With DFT-r2SCAN, we obtain for Zr2CN (space group Pnnm, orthorhombic) a volume of the unit cell (Z = 2) of 100.7 Å³ and a volume per atom of 12.59 Å³. Calculations on AgAuTe (space group Cmcm) with optB88-vdW (remark: doubtful: it relaxed to a cell whose proportions differ from the given one's by over 8%) yield a cell volume V of 300.3 Å³ and a number of atoms in the cell of 12. Calculations on Zn3Mg2S4Se (space group I-4m2) with DFT-PBEsol yield a unit-cell volume of 422.3 Å³ and a number of formula units Z of 2. Calculations on LiTlCd2Te4 (space group I-42m, tetragonal) with r2SCAN+rVV10 yield a conventional cell volume (16 atoms) of 545.4 Å³ and a volume per atom of 34.09 Å³. With PBE+D3(BJ), we obtain for Ti2Pt3SSe9 (space group P3m1) a unit cell volume (Z = 1) of 304.9 Å³. Calculations on PrMnGeO5 (space group P-1, triclinic) with PBE+U yield a unit cell volume of 207.2 Å³ and a number of formula units Z of 2. Calculations on InSc3O6 (space group R3, rhombohedral) with MACE-MPA-0 (machine-learned potential) yield a volume of the conventional unit cell (hexagonal axes, 30 atoms) of 369.3 Å³. Calculations on Hf3Zr2Ti2N8 (space group C2/m) with DFT-r2SCAN yield a volume of the conventional unit cell (30 atoms) of 351.9 Å³ and a volume per atom of 11.73 Å³. Calculations on GdZrSb (space group I4/mmm, tetragonal) with DFT-PBEsol yield a cell volume (Z = 4) of 298.5 Å³ and a volume per atom of 24.88 Å³. With DFT-PBEsol, we obtain for CrRu2In (space group R-3m, rhombohedral) (remark: not the ground state) a unit cell volume (hexagonal axes, Z = 3) of 173.2 Å³. Calculations on Th5Rh2 (space group C2/c) with DFT-r2SCAN yield a cell volume of 785.7 Å³ and a number of formula units Z of 4. With DFT-r2SCAN, we obtain for ordered Al0.5In0.5N (space group P3m1, trigonal) a conventional cell volume of 51.74 Å³, a number of atoms in the cell of 4 and a volume per atom of 12.93 Å³. With DFT-HSE06, we obtain for SrTeO3 (space group P2_1/c, monoclinic) a cell volume of 1385 Å³ and a number of atoms in the cell of 80. Calculations on B2NP (space group P-6m2, hexagonal) with r2SCAN+rVV10 yield a cell volume V of 49.77 Å³ and a number of atoms in the cell of 4. Calculations on Tl2HgNpCl8 (space group P2/m, monoclinic) with r2SCAN+rVV10 yield a conventional cell volume (12 atoms) of 386.5 Å³. Calculations on Cs2TiI3Cl3 (space group Fmm2) with DFT-r2SCAN yield a conventional cell volume (Z = 4) of 1382 Å³. Calculations on cubic LaH3 with DFT-r2SCAN yield a conventional cell volume (Z = 4) of 173.0 Å³. With r2SCAN+rVV10, we obtain for Rb2NaScBr6 (space group Fm-3m) a cell volume of 1287 Å³ and a number of atoms in the cell of 40. Calculations on La3As2O7Cl (space group P42/mnm) with DFT-r2SCAN yield a unit cell volume of 951.6 Å³, a number of atoms in the cell of 52 and a volume per atom of 18.30 Å³. Calculations on InS (space group R3m, rhombohedral) with PET-MAD-S 1.6+D3(BJ) (machine-learned potential) yield a cell volume V (hexagonal axes) of 314.3 Å³ and a number of formula units Z of 6. Calculations on Cd2HgO3 (space group C2/m, monoclinic) with DFT-r2SCAN yield a unit cell volume (24 atoms) of 327.0 Å³. With vdW-DF, we obtain for Sr3WO6 (space group C2/m) a cell volume (20 atoms) of 312.0 Å³. With DFT-r2SCAN, we obtain for Sc2AsSe (space group P6_3/mmc, hexagonal) a unit-cell volume of 165.0 Å³ and a number of formula units Z of 2. With r2SCAN+rVV10, we obtain for TiNbC2 (space group Pmm2) a unit cell volume of 44.69 Å³ and a number of atoms in the cell of 4.